Calculated properties

With r²SCANh, we obtain for Zn16Se15S (space group Cm, no. 8) a magnetic moment of 0.00 μB per formula unit. With DFT (r2SCAN), we obtain for AlGeO3 (space group R-3, no. 148) a magnetic moment of 0.00 μB per formula unit. With DFT (LDA), we obtain for CuMnSrP2 (space group I-4m2, no. 119) (remark: not the ground state) a magnetic moment of 2.80 μB per formula unit. Calculations on Hg6Cr (space group Fm-3m, no. 225) with WC (remark: another spin order may be lower) yield a magnetic moment of 3.89 μB per formula unit. Calculations on MgCu2Na2Te3 (space group P63mc, no. 186) with DFT (r2SCAN) yield a magnetic moment of 0.00 μB per formula unit. With r²SCAN+rVV10, we obtain for PaCuRbS3 (space group Cmcm, no. 63) a magnetic moment of 0.00 μB per formula unit. With HISS, we obtain for Ti4NiGe3 (space group I4/mcm) a magnetic moment of 4.20 μB per formula unit. Calculations on Zr4CN (space group I41md, no. 109) with DFT (r2SCAN) yield a magnetic moment of 0.00 μB per formula unit. Calculations on NiTeO4 (space group Imma, no. 74) with DFT-PBEsol (remark: not the ground state) yield a magnetic moment of 2.00 μB per formula unit. Calculations on HgCoSe4C4N4 (space group I-4, no. 82) with DFT (r2SCAN) (remark: the magnetic order is undecided) yield a magnetic moment of 3.00 μB per formula unit. Calculations on Cs2NaAgCl6 (space group Fm-3m) with DFT (r2SCAN) yield a magnetic moment of 0.00 μB per formula unit. With r²SCANh, we obtain for CoP3 skutterudite a magnetic moment of 0.00 μB per formula unit. Calculations on TaLiO2 (space group P63/mmc, no. 194) with DFT-PBE yield a magnetic moment of 0.00 μB per formula unit. Calculations on MnMoB2 (space group I41md, no. 109) with DFT-PBE yield a magnetic moment of 1.80 μB per formula unit. With HSEsol, we obtain for KNa2Sb (space group Pmmn) a magnetic moment of 0.00 μB per formula unit. With DFT (r2SCAN), we obtain for Cu3Zn2O5 (space group P1) a magnetic moment of 0.00 μB per formula unit. With rev-vdW-DF2, we obtain for SnICl (space group Pnma, no. 62) a magnetic moment of 0.00 μB per formula unit. Calculations on LiZnGaP2 (space group P-4m2) with r²SCAN+rVV10 yield a magnetic moment of 0.00 μB per formula unit. Calculations on Ag3CrH6 (space group C2/m) with HSEsol (remark: another spin order may be lower) yield a magnetic moment of 3.0 μB per formula unit. Calculations on NiEr2Ge6 (space group Amm2, no. 38) with DFT (r2SCAN) (remark: 4f moments left out) yield a magnetic moment of 0.00 μB per formula unit. With DFT (LDA), we obtain for In2Nb3Hf2Lu (space group P4/mmm, no. 123) a magnetic moment of 0.00 μB per formula unit. With r²SCAN+U, we obtain for MnY2Se4 (space group Fd-3m, no. 227) a magnetic moment of 0.00 μB per formula unit. Calculations on RhCuRb2Br6 (space group R-3, no. 148) with r²SCAN+rVV10 yield a magnetic moment of 0.00 μB per formula unit. Calculations on ReLuN3 (space group Pnma, no. 62) with DFT (r2SCAN) yield a magnetic moment of 0.00 μB per formula unit.